Simulation summary

| Crystal | Space group | Method | Result |
|---|---|---|---|
| CaGeO$_{3}$ (calcium metagermanate) | R$\bar{3}$, No. 148 | HSE06 | unit cell volume (hexagonal axes) 346.8 Å³; number of atoms in the cell 30 |
| LiSrNbO4 | I-4 | HSE06 | volume of the unit cell 205.9 Å³; number of atoms in the cell 14 |